Simulation summary

formula	space group	case	theory	remark	result	expt.
Cs2LiVO4	Cmc2_1, #36	-	r2SCAN	-	average Bader charge of Cs 0.86 e; average Bader charge of Li 0.89 e; average Bader charge of V 2.21 e; average Bader charge of O -1.21 e	-
BaPdO2	Cmcm, #63	T/K = 300	r2SCAN	-	phonon frequency below which 50% of the heat is carried 60 cm-1; phonon frequency below which 90% of the heat is carried 204 cm-1	-
TiW	R3	-	r²SCAN+SOC	-	electronic DOS in a window of about ±0.4 eV centered on the Fermi energy 0.941 states/eV per atom	-
La3Fe2O10	C2/m, #12	-	r²SCAN+U	-	shear modulus 46.6 GPa; Young's modulus 124 GPa; ν 0.33; ρ 5.94 g/cc; inverse volume compressibility 122 GPa; universal anisotropy index (5G_V/GR + KV/KR − 6) 1.3	-
wurtzite AlN	-	-	rVV10	-	calculated minimum direct energy gap 4.02 eV	band gap = 6.2 eV (2H, direct)
amorphous La0.73Y0.18Al0.09O1.5	-	-	r²SCAN+rVV10	a learned potential made the glass; this method failed its lab check; its conductivities tend to be low	100 K thermal conductivity by the Allen-Feldman (AF) method 0.437 W/(m·K); 150 K thermal conductivity by the Allen-Feldman (AF) method 0.571 W/(m·K); 200 K thermal conductivity by the Allen-Feldman (AF) method 0.654 W/(m·K); 250 K thermal conductivity by the Allen-Feldman (AF) method 0.707 W/(m·K); 400 K thermal conductivity by the Allen-Feldman (AF) method 0.782 W/(m·K); 500 K thermal conductivity by the Allen-Feldman (AF) method 0.802 W/(m·K)	-
AuTe2F	Cm, #8	-	r²SCAN+rVV10	-	orbital-resolved DOS at EF for Au 5d (eV⁻¹ per Au atom) 0.015; orbital-resolved DOS at EF for Te 5s (eV⁻¹ per Te atom) 0.004; orbital-resolved DOS at EF for Te 5p (eV⁻¹ per Te atom) 0.051; orbital-resolved DOS at EF for F 2p (eV⁻¹ per F atom) 0.003	-
Y3Au2Si4	C2/m, #12	-	r2SCAN	-	Fermi-level DOS including spin-orbit effects 0.37 per eV per atom	-
AlWTiHf2N5	Imm2, #44	uniaxial [010] strain of +1%	r2SCAN	-	electronic DOS in a window of about ±0.2 eV centered on the Fermi energy 0.359 states/eV per atom; E_strained − E_unstrained 1.625 meV/atom; uniaxial stress σ (positive in tension) 5.075 GPa	-
BaMo3Te3	P6_3/m, #176	-	r²SCAN+rVV10	-	plasma energy 2.42 eV; root-mean-square Fermi velocity 3.40 ×10⁵ m/s; resistivity–mean free path product (ρλ) 37.5 ×10⁻¹⁶ Ω m²; smallest intraband plasma frequency 0.79 eV; max. plasma freq. 4.04 eV; ρλ along the most favorable axis 15.9 ×10⁻¹⁶ Ω m²	-
SrScO(AsO4)	C2/c, #15	positive charge carriers (holes)	r²SCAN + spin-orbit coupling	-	maximum power factor per unit relaxation time (PF/τ) at room temperature 33 ×10¹⁰ W/(m K² s); maximum power factor per unit relaxation time (PF/τ) at 600 K 43 ×10¹⁰ W/(m K² s); maximum power factor per unit relaxation time (PF/τ) at 900 K 48 ×10¹⁰ W/(m K² s)	-
BiNi2AlO6	P2_1/c, #14	-	r²SCAN+U+rVV10	-	net magnetic moment μ 0.2 Bohr magnetons per atom	-
Pt3GeBi5	P31m, #157	-	r²SCAN+rVV10	-	bulk resistivity times mean free path along the axis where the product is largest 18.5 ×10⁻¹⁶ Ω m²	-
RbTlMgF4	I4mm, #107	-	r2SCAN	-	Rb root mean square displacement (1D RMSD) at 298 K 0.121 angstrom; Tl root mean square displacement (1D RMSD) at 298 K 0.132 angstrom; Mg root mean square displacement (1D RMSD) at 298 K 0.095 angstrom; F root mean square displacement (1D RMSD) at 298 K 0.126 angstrom	-
Sc4Ta2Al3C3	C2/c, #15	-	r2SCAN	-	orbital-resolved DOS at EF for Sc 3d (eV⁻¹ per Sc atom) 0.61; orbital-resolved DOS at EF for Ta 5d (eV⁻¹ per Ta atom) 0.64; orbital-resolved DOS at EF for Al 3p (eV⁻¹ per Al atom) 0.34; orbital-resolved DOS at EF for C 2p (eV⁻¹ per C atom) 0.11	-
MnTeS2	P2/m, #10	-	r²SCAN+rVV10	-	calculated energy gap including spin-orbit interaction 0.00 eV	-
CrPSe4	C2/m, #12	-	r²SCAN+rVV10	-	shear modulus 19.0 GPa; Young's modulus 47.1 GPa; ν 0.24; ρ 4.70 g/cc; inverse volume compressibility 24.4 GPa; universal anisotropy index (5G_V/GR + KV/KR − 6) 3.0	-
Ni4P3S5	R3, #146	-	r2SCAN	-	enthalpy of formation -0.4 eV/atom	-
TiNiCu	I4mm	(103) surface, no spin	r2SCAN	-	specific surface energy 2.4 J/m²	-
BaSi2TeO8	C2/m	Al substituting for Si, 1 in 6	r2SCAN	-	net spin magnetization integrated over the cell 1 Bohr magnetons; highest spin moment of any atom 0.753 Bohr magnetons	-
single-layer indium monoselenide/cadmium(10-10)	-	-	r²SCAN+rVV10 with HSE06 band edges	this method failed a lab check: a barrier's change between two contacts, against spectra	Schottky barrier height for electrons 0.159 eV; Schottky barrier height for holes 2.253 eV	-
rutile (TiO2)	-	interstitial magnesium atom (Mg_i)	HSE06	further charges may be stable	300 K emission peak width (FWHM) for capture of a VBM hole by the +1 charge state 0.65 eV	-
Y2Ru3Ga	R-3m, #166	-	r²SCAN + spin-orbit coupling	-	mL(Y) with spins along the c direction -0.003 Bohr magnetons	-
CsRb(SH)2	I4/m, #87	-	r2SCAN	-	clamped-ion permittivity ε∞ computed with the r2SCAN functional 3.25	-